DFT results

At the phonons at Γ and the response to a field (r2SCAN+rVV10) level, Cu2MgSnTe4 (I-42m) shows a static relative permittivity supplied to AMSET of 13.6 and a ħω_po of 24 meV.